DFT results

full matrix elements in PBEsol, on HSE06's bands predicts that Al4C2SeS (I-4) has an electron mobility calculated with full electron–phonon matrix elements of 500 cm² V⁻¹ s⁻¹ and a μ_h from full matrix elements of 68 cm² V⁻¹ s⁻¹.
r²SCAN gives Ti2Zn3Ga (Pmm2, No. 25) an average volume per atom of 15.0 Å³/atom.
PBEsol+D3 gives C2H6Cl2SO (P2_1, No. 4) an average volume per atom of 11.9 Å³/atom.
r²SCAN gives InGeIrO6 (P-31c, No. 163) a calculated minimum direct band gap of 0.17 eV and a calculated E_g^SOC of 0.00 eV.
r²SCAN gives CuCo4AlSe8 (F-43m, No. 216) an electron polaron coupling constant α of 0.042, a binding energy of the electron polaron of 1.4 meV, an electron polaron effective mass of 0.82 mₑ, a Fröhlich coupling constant α for holes of 0.072, a stabilisation energy of the hole polaron of 2.5 meV and a hole effective mass including the polaron correction of 4.1 mₑ.
HSE06 + spin-orbit coupling gives electrons in MgGaAlTe4 (I-4) a highest power factor normalised by the relaxation time at 300 K of 4.7 ×10¹⁰ W/(m K² s), a highest power factor normalised by the relaxation time at 600 K of 15 ×10¹⁰ W/(m K² s) and a highest power factor normalised by the relaxation time at 900 K of 26 ×10¹⁰ W/(m K² s).
r²SCAN predicts that Zr6NbAl5 (P2/m, No. 10) has a width of the photon-energy range with hyperbolic dispersion of 0.00 eV and a mean interband ε″ (800–2500 nm) of 45.
G₀W₀@r2SCAN gives HgP2 (P6_3/mmc, No. 194) a bandgap calculated with G0W0 of 0.72 eV.
r²SCAN predicts that Ni2Pt7 (P-31m) has a ΔE_f of -0.09 eV/atom.
r²SCAN predicts that Li4Cd (C2/m, No. 12) has a smallest lithium–lithium separation d_min of 2.91 Å and a shortest Li–Cd bond length of 2.96 Å.
r²SCAN predicts that CoRh2Te4 (C2/m) has a C11 of 108 GPa, a C12 of 31.5 GPa, a C13 of 40.8 GPa, a C22 of 152 GPa, a C23 of 62.9 GPa and a C33 of 108 GPa.
r2SCAN+rVV10 predicts that K3Cr2VTe6 (C2/m, No. 12) has a net spin moment of 0.67 μB per atom.
PET-OMAD-S (machine-learned potential) predicts that HgMg2S2Te (P3m1, No. 156) has an average volume per atom of 26.5 Å³/atom.
r2SCAN+U+rVV10 shifted to the HSE06 gap gives Cs2GaTiBr6 (Immm, No. 71) a long-wavelength limit of the optical refractive index n_∞ of 2.04, an electronic dielectric constant of 4.14, a refractive index at a wavelength of 589 nm of 2.18, a direct optical absorption onset E_onset at 1 μm⁻¹ of 2.54 eV, a calculated E_onset − E_g of 0.14 eV and a direct optical absorption onset E_onset at 10 μm⁻¹ of 3.30 eV.
r²SCAN predicts that non-crystalline As0.3Te0.11Se0.59 (remark: a learned potential made the glass) has a static relative permittivity of 13.315.
r²SCAN gives C on Si's site next to interstitial O in β-Si3N4 (P63/m) (remark: C_Si–O_i(0) can rearrange into a lower defect; C_Si–O_i can rearrange into a lower defect) a metastable (0/−1) defect level above the top of the valence band of 2.24 eV.